Compound  Symmetry  Theory  Result
CaMg2PN  Imma  r2SCAN meta-GGA  conventional cell volume 334.0 Å³; number of formula units Z 4
C15 ZrZn2  Fd-3m  r²SCANh  conventional cell volume 398.6 Å³; number of formula units Z 8; volume per atom 16.61 Å³
Zr3TaV4Ge4  I4mm  r2SCAN meta-GGA  unit-cell volume (24 atoms) 392.9 Å³
WPb₂  No. 180  PET-MAD-S 1.6 (machine-learned potential)  conventional cell volume 199.6 Å³; number of formula units Z 3